Calculated properties

According to r2SCAN+rVV10 shifted to the HSE06 gap, (H3O)(HF)3F (P-1) has a RI (long-wavelength limit) of 1.35, a high-frequency dielectric constant of 1.81, a n at 589 nm of 1.35, a Δn (long-wavelength limit) of 0.092, a birefringence Δn at 589 nm of 0.093 and an Abbe number V_d of 130.

According to r2SCAN+D4, ClLaSe (Pnma) has a formation enthalpy of -2.6 eV/atom.

According to r2SCAN+rVV10, ordered La3IrSe0.5S1.5 (C2/m) has a real permittivity ε′ at 633 nm of 5.5 and an optical dielectric constant (imaginary part, 633 nm) of 3.0.

At the r2SCAN+rVV10 level, C3H2AgN3O3 (P21/c) shows an effective mass of electrons along the crystallographic b axis of 2.0 mₑ, an electron effective mass along a direction 19° from [100] of 2.9 mₑ and a m_e* (19° from c*) of 5.5 mₑ.

According to HSE06 hybrid DFT, AgBr8CeNa2 (P-1) has a maximum absolute local magnetic moment on Ag (atomic-sphere integration) of 0.32 Bohr magnetons and a maximum absolute local magnetic moment on Br (atomic-sphere integration) of 0.14 Bohr magnetons.

At the r2SCAN+U and HSE06 level, NaMoP2O7 (P21/c) shows a centre of the most intense infrared absorption band of 1082 cm^-1, an I_IR of the strongest band of 1448 km/mol, a total intensity of the IR-active modes of 8546 km/mol and a frequency of the highest polar LO mode of 1272 cm^-1.

According to r2SCAN+U+rVV10, Br6CsNiSc (P312) has an atomic volume of 35 A^3/atom.

At the r2SCAN+rVV10 level, Br8RbTl2V (P2/m) shows an E above hull of 79 meV atom⁻¹, a cohesive energy of the solid of 2.88 eV/atom, a theoretical density of 5.11 g/cc and a SOC-corrected formation energy of -1.001 eV/atom.

At the r2SCAN+rVV10 level, Al2Cl8Eu (P2/c) shows an E above hull of 0.0 meV atom⁻¹, a cohesive energy of the solid of 3.98 eV/atom and a theoretical density of 2.75 g/cc.

At the r2SCAN + spin-orbit coupling level, CB electrons in marcasite ruthenium diphosphide (remark: The undoped crystal's own electrons and holes change the coefficient by 10 μV/K or more up to 10¹⁸ per cm³ at 600 K and up to 10¹⁹ at 900 K, and the second set's often at heavier doping and lower temperature too. Those values, of which some even have their sign reversed, hang on the gap, and on giving electrons and holes the same relaxation time. r2SCAN usually makes a gap too narrow. HSE06 gives these bands a gap of 1.05 eV) shows a 300 K Seebeck coefficient when doped to 1e+18 carriers per cubic centimeter of -528 μV K⁻¹, a 300 K Seebeck coefficient when doped to 1e+19 carriers per cubic centimeter of -331 μV K⁻¹, a 300 K Seebeck coefficient when doped to 1e+20 carriers per cubic centimeter of -150 μV K⁻¹ and a 300 K Seebeck coefficient when doped to 1e+21 carriers per cubic centimeter of -41 μV K⁻¹.

According to HSE06 + spin-orbit coupling, electrons in Ba2YInO5 (Cmc21) has a 600 K Seebeck coefficient when doped to 1e+18 carriers per cubic centimeter of -468 μV K⁻¹, a 600 K Seebeck coefficient when doped to 1e+19 carriers per cubic centimeter of -273 μV K⁻¹ and a 600 K Seebeck coefficient when doped to 1e+20 carriers per cubic centimeter of -108 μV K⁻¹.

At the HSE06 hybrid DFT level, Ba2LuO5 (P2_1/c) shows a theoretical minimum direct energy gap of 2.57 eV and a theoretical density of 6.38 g/cc.

According to r2SCAN meta-GGA, ordered Zr0.25Ti0.75N (Cmmm) has a G of 182 GPa, an elastic modulus of 449 GPa, a transverse contraction ratio of 0.23, a theoretical density of 5.94 g/cc, a bulk modulus of 282 GPa and a universal anisotropy index (5G_V/G_R + K_V/K_R − 6) of 0.16.

At the r2SCAN+rVV10 level, hcp zinc (P6_3/mmc) shows a formation enthalpy of 0.0 eV/atom.

At the r2SCAN meta-GGA level, ordered Cd0.5Zn0.5S (P-4m2) (temperature: 300 K) shows a lattice contribution to the thermal conductivity parallel to a of 14 W/(m K), a κ_L,b of 14 W/(m K) and a LTC along the c-axis of 13 W/(m K).

At the r2SCAN shifted to the HSE06 gap level, Ba2CuO3 (Immm) shows an index of refraction for a-polarized light (589 nm) of 1.96, a real part of the refractive index for E ∥ b at 589 nm of 3.17 and a c-axis refractive index at 589 nm of 2.12.

According to PET-OMAD-S (machine-learned potential), SiTa (P2_13) has a bulk modulus B_0 of 187 GPa.

According to HSE06 hybrid DFT, CdNiC2O6 (R-3) (+2% biaxial strain in the (0001) plane, other dimensions held) has a net magnetization of 0.2 μB/atom.

At the r2SCAN meta-GGA level, B2O5Th (P3_121) shows a theoretical VBM–CBM gap of 5.2 eV.

According to r2SCAN meta-GGA, NiRh3Sn4Sr2 (P-4m2) has an atomic volume of 22 A^3/atom.

According to r2SCAN+rVV10, a TiAlN2(001) [rock salt (100)]/Ca4Al6O13(100) stack (remark: this method failed a lab check: work of separation) has a work of separation of 1.00 J m⁻².

At the r2SCAN meta-GGA level, the (110) surface of V4MoFe (P4/mmm) (ending in V4MoFe over V4MoFe) shows an electron work function of 4.6 eV.

At the r2SCAN meta-GGA level, Sn2Ti8W (Immm) shows a theoretical band-gap energy (incl. SOC) of 0.00 eV.

At the r2SCAN meta-GGA level, AlBaGe3 (Fmm2) shows an absorptive part of the interband relative permittivity at 0.5 eV of 64, an absorptive part of the interband relative permittivity at 0.75 eV of 26, an absorptive part of the interband relative permittivity at 1 eV of 13, an absorptive part of the interband relative permittivity at 1.25 eV of 9.4, an absorptive part of the interband relative permittivity at 1.5 eV of 11 and an absorptive part of the interband relative permittivity at 2 eV of 21.